| Formula | Symmetry | System | Functional | Result |
|---|---|---|---|---|
| glaserite-type MoTl2O4 | P-3m1 | - | HSE06 | calculated minimum direct band gap 4.25 eV; calculated band gap in the presence of spin-orbit coupling 3.90 eV; calculated minimum direct band gap with spin-orbit coupling 4.08 eV |
| LuZn3 | Pnma | - | r2SCAN | plasma energy 4.16 eV; RMS Fermi velocity 5.48 ×10⁵ m/s; λ × ρ0 16.5 ×10⁻¹⁶ Ω m²; ωp,min 3.41 eV; max. plasma freq. 4.80 eV; resistivity–mean free path product along the best axis 12.8 ×10⁻¹⁶ Ω m² |
| C18H18OSi | P21 | - | r2SCAN+rVV10 | mean atomic volume 9 Å³ per atom |
| (0001)-oriented GaCu2RuSc4 surface | R-3m | terminated by a half layer of Ga over Sc | r2SCAN | work function 3.8 eV |